First-principles data

Formula; Theory; Remark; Result
CoAl(110)/ε-TaN-type TaN(11−20); r2SCAN+rVV10; -; "separation work 2.51 J m⁻²; Wad (capped at 2γ_metal) 2.51 J m⁻²; contact angle 93 degrees; interface spacing 1.72 angstrom"
orthorhombic TlAgTe(100) deposited on rhombohedral Al2O3(01-12); r2SCAN+rVV10; -; "ideal work of separation (W_sep) 0.552 J m⁻²; minimum distance across the interface d_min 2.62 angstrom; dipole potential step across the interface -0.505 eV"
orthorhombic Ag3Sn(001) deposited on cubic ZrN(100); r2SCAN+rVV10; -; "ideal work of separation (W_sep) 1.53 J m⁻²; minimum distance across the interface d_min 2.82 angstrom; contact potential difference Φ(Ag3Sn) − Φ(ZrN) 2.26 eV"
cubic Cu3Au(100) deposited on triclinic Nb2Se9(001); r2SCAN+rVV10; this method failed a lab check: work of separation; ideal work of separation (W_sep) 2.04 J m⁻²
cubic TiIr3(100) deposited on orthorhombic Zn2SnO4(001) [spinel (100)]; r2SCAN+rVV10; this method failed a lab check: work of separation; ideal work of separation (W_sep) 2.54 J m⁻²
Pm-3m YAg(111) on P63/mmc WB2(0001); r2SCAN+rVV10; -; "ideal work of separation (W_sep) 3.02 J m⁻²; minimum distance across the interface d_min 2.55 angstrom; contact potential difference Φ(YAg) − Φ(WB2) -3.06 eV"
I4/mcm Mo2B(211) on Pm-3m SrMg(100); r2SCAN+rVV10; -; "ideal work of separation (W_sep) 2.67 J m⁻²; minimum distance across the interface d_min 2.36 angstrom; contact potential difference Φ(Mo2B) − Φ(SrMg) 1.32 eV"
apatite Ca5P3O12F(11-20) deposited on tetragonal ZrO2(100); r2SCAN+rVV10; -; "ideal work of separation (W_sep) 1.11 J m⁻²; minimum distance across the interface d_min 2.02 angstrom; dipole potential step across the interface -0.503 eV"
cubic ScPt3(100) deposited on tetragonal ZrAl3(001); r2SCAN+rVV10; -; "ideal work of separation (W_sep) 5.88 J m⁻²; minimum distance across the interface d_min 2.52 angstrom; contact potential difference Φ(ScPt3) − Φ(ZrAl3) 1.00 eV"
orthorhombic ScGe2(010) deposited on tetragonal Sr3Ti2O7(001); r2SCAN+rVV10; this method failed a lab check: work of separation; ideal work of separation (W_sep) 2.30 J m⁻²
Pt(111)/TiO2-terminated SrTiO3(001); r2SCAN+rVV10; this method failed a lab check: a work of adhesion's change between two substrates; "separation work 1.27 J m⁻²; Wad (capped at 2γ_metal) 1.27 J m⁻²; contact angle 113 degrees"
cubic LaNi2(110) deposited on trigonal Mg3Nb6O11(11-20); r2SCAN+rVV10; this method failed a lab check: work of separation; ideal work of separation (W_sep) 2.81 J m⁻²
cubic PbS(100) deposited on orthorhombic Rb2S5(001); r2SCAN+rVV10; -; "ideal work of separation (W_sep) 0.34 J m⁻²; minimum distance across the interface d_min 3.24 angstrom; dipole potential step across the interface 0.41 eV"
cubic TmAu(110) deposited on C-type Lu2O3(110); r2SCAN+rVV10; this method failed a lab check: work of separation; ideal work of separation (W_sep) 2.32 J m⁻²
bcc Mo(110) deposited on tetragonal Cu2ZnGeSe4(001); r2SCAN+rVV10; this method failed a lab check: work of separation; ideal work of separation (W_sep) 2.43 J m⁻²
hexagonal NdGa2(10-12) deposited on tetragonal LaCuOSe(100); r2SCAN+rVV10; this method failed a lab check: work of separation; ideal work of separation (W_sep) 2.28 J m⁻²